Computed values

formula  symmetry  system  method  remark  result  measured
CaLaGa3S7  P2_1  -  r²SCAN  -  band center of the strongest IR absorption 389 1/cm; IIR of the strongest band 800 km/mol; total infrared absorption intensity 4664 km/mol; highest LO frequency of the IR-active modes 432 1/cm  -
KPO3  Pnma  -  HSE06  -  E_f -2.4 eV per atom  KPO3 (monoclinic, P21/c): formation enthalpy -1246 kJ/mol
Na3Ca3AlP4  P6_3mc  -  r²SCAN  -  maximum Pockels coefficient r_max 2.41 pm/V; largest EO figure of merit n³r 41.4 pm/V; highest n³r normalized by the relative permittivity in the field direction 2.82 pm/V  -
Cu2GaSbS4  Pmn2_1  -  r2SCAN+SOC  -  bandgap (r2SCAN, SOC included) 0.75 eV  -
CsRb4ICl4  Imm2  -  r²SCAN  -  E_f -2.1 eV per atom  -
Ta2Nb3W  Cmmm  -  r²SCAN  metallic, and in good metals electrons carry most of the heat  bulk-to-shear modulus ratio 4.27; speed of sound (longitudinal) 4.54 km/s; speed of sound (transverse waves) 1.92 km/s; mean sound speed 2.17 km/s; θ_Debye 248 K; κ_min 0.69 W/mK  -
VSe2  P-6m2  two-dimensional crystal, layer count 1  HSE06+D3  -  cleavage energy Ecl 0.3 J/m2  -
In2Se3  R-3  -  r2SCAN+rVV10  -  elastic stiffness constant C11 91.5 GPa; elastic stiffness constant C12 38.9 GPa; elastic stiffness constant C13 26.9 GPa; elastic stiffness constant C33 75.7 GPa; elastic stiffness constant C44 14.2 GPa; elastic stiffness constant C14 -1.5 GPa  -
CdAlAsSe  R3m  Se on As's site, in the growth that favours it most  r2SCAN+rVV10 with HSE06 band edges  -  formation energy with the Fermi level at midgap 0.25 eV  -
hexagonal Mg3BN3  -  Er on the Mg site (Er_Mg) (4-fold site), 1 out of 24  HSE06  doubtful  computed largest spacing between adjacent energy levels near the Fermi level 1.852 eV; net magnetic moment of the simulation cell (spin only) 3 μ_B; maximum site-projected spin moment 2.971 μ_B  -
InGaTeO6  P-31c  -  r²SCAN  -  Fröhlich α (electrons) 1.21; binding energy of the electron polaron 81 meV; e⁻ polaron eff. mass 0.31 m₀; average energy of the polar longitudinal-optic modes 66 meV  -
(100) PbTiO3 surface  P2_1/m  terminated by Pb over O  r²SCAN  -  Δz of surface Pb (positive away from the slab center) -0.18 Å  -
Ti4Mn3Ru  P4/mmm  -  r²SCAN  -  partial DOS of Ti 3d states at EF per eV and Ti atom 0.49; partial DOS of Mn 3d states at EF per eV and Mn atom 0.77; partial DOS of Ru 4d states at EF per eV and Ru atom 0.18  -
Ta9VO25  I-4  N on O's site, site 8g at 0.06 0.43 0.49, in the growth that favours it most  r2SCAN with HSE06 band edges  further charges may be stable  ΔEf(q = +3) with the Fermi energy at the VBM -2.34 eV; ΔEf(q = +2) with the Fermi energy at the VBM -0.41 eV; ΔEf(q = +1) with the Fermi energy at the VBM 1.83 eV; ΔEf(q = 0) with the Fermi energy at the VBM 3.45 eV; ΔEf(q = -1) with the Fermi energy at the VBM 5.20 eV  -
BaAu3Zn2  Cmcm  -  r²SCAN  -  density of states at the Fermi level 0.36 per eV per atom  -
NbRhGa  P63/mmc  -  r²SCAN  -  Ga-site Vzz 2.76 ×10²¹ V/m²; EFG asymmetry parameter η at the Ga site 0.00; magnitude of the Ga quadrupole coupling constant 11.4 MHz; highest-frequency Ga NQR line 5.72 MHz  -